Ir₂CaSi₂ (#139)
functional: DFT-r2SCAN
calculated electronic band gap: 0.0 eV

Ga₂AgMg₄ (#65)
functional: DFT-r2SCAN
calculated electronic band gap: 0.0 eV

ZrCu₂Se₃ (#11)
functional: DFT-HSE06
calculated electronic band gap: 1.0 eV

ZrCu₂TeS₂ (#12)
functional: DFT-HSE06
calculated electronic band gap: 0.7 eV

CoZn₃N (#123)
functional: HSE12s
calculated electronic band gap: 0.0 eV

Al₂Cu₂Pd₂ZrHf (#115)
functional: r2SCAN+SOC
calculated electronic band gap: 0.0 eV

Cs2SrF4 (I4/mmm)
functional: DFT-HSE06
calculated electronic band gap: 7.7 eV

Rb₂GeBr₆ (#225)
functional: r2SCAN+rVV10
calculated electronic band gap: 0.9 eV